| Formula | Symmetry | Functional | Result |
|---|---|---|---|
| TiIn3 | I4/mmm, tetragonal | r2SCAN+SOC | volume of the unit cell 167.9 Å³; number of atoms in the cell 8 |
| BaTa2O6 (barium metatantalate) | P4/mmm, tetragonal | r2SCAN meta-GGA | volume of the unit cell (Z = 1) 127.3 Å³ |
| LiCdBi | Pnma | r2SCAN+D4 | volume of the unit cell (12 atoms) 304.1 Å³ |
| Ca2MgS3 | P-3m1, trigonal | r2SCAN meta-GGA | volume of the unit cell 127.3 Å³; number of atoms in the cell 6 |